Calculations on monoclinic Cr₂Ni₃Pt₄ (C2/m) with r2SCAN meta-GGA yield a maximum ρλ over the transport axes of 19.6 ×10⁻¹⁶ Ω m².
With HSE06 hybrid DFT, we obtain for a neutral Ge vacancy (9-fold site) in BaPd6Ge4 (P-6m2) (33-atom cell) a DOS near E_F (about ±0.4 eV) of 0.328 states/eV per atom.
Calculations on monoclinic Hf₂Rh₃Zn₂ (C2/m) with r2SCAN meta-GGA yield an imaginary part of the interband dielectric function at 0.5 eV of 22, an imaginary part of the interband dielectric function at 0.75 eV of 31, an imaginary part of the interband dielectric function at 1 eV of 27, an imaginary part of the interband dielectric function at 1.25 eV of 27, an imaginary part of the interband dielectric function at 1.5 eV of 23 and an imaginary part of the interband dielectric function at 2 eV of 20.
With r2SCAN meta-GGA, we obtain for a hole trapped by its own lattice distortion in monoclinic MgBe₂S₃ (Cc) a polaron binding energy of 0.01 eV, an E_t − E_v of 1.01 eV and a lattice deformation energy of 1.00 eV.
Calculations on orthorhombic BaNb₂Co₂As₄ (Pmna) with r2SCAN meta-GGA yield a cell volume per atom of 22 Å3/atom.
Calculations on Ag2InAlO4 (P-3m1) with HSE06 hybrid DFT yield a computed E_gap of 2.1 eV.
Calculations on monoclinic Cr₄OF₁₁ (P2) with r2SCAN+U (remark: without LO-TO splitting) yield a highest phonon wavenumber at q = 0 (without LO–TO splitting) of 633 1/cm.
Calculations on cubic Ba₆CeO₈ (Fm3̄m) with r2SCAN shifted to the HSE06 gap yield an E_onset (direct absorption, α = 10/μm) of 4.84 eV, a direct optical absorption coefficient α at λ = 589 nm of 0.00 per μm and a limiting efficiency of a 0.5-micrometre-thick solar cell based on the direct absorption spectrum of 0.0 %.
With HSE06 hybrid DFT, we obtain for a Cd-for-Al substitution (Cd(Al)) (4-fold site) in orthorhombic LaAl (Cmcm) (6.25% Cd doping) a DOS near E_F (about ±0.4 eV) of 0.473 states/eV per atom.
With HSE06 hybrid DFT, we obtain for tetragonal Co₂CuAl₃ (P4/mmm) a DOS near E_F (about ±0.2 eV) of 0.256 states/eV per atom.
Calculations on Ag3PdSc3O8 (C2/m) with r2SCAN meta-GGA yield a static dielectric constant of 12.
With r2SCAN+rVV10, we obtain for matlockite-type BaBrF (P4/nmm) a D_calc of 5.25 g/cm^3, an energy above the convex hull of competing phases of -70 meV per atom and a cohesive energy of 5.01 eV atom⁻¹. In experiments on it, the density is 4.96 g/cm³ (291 K).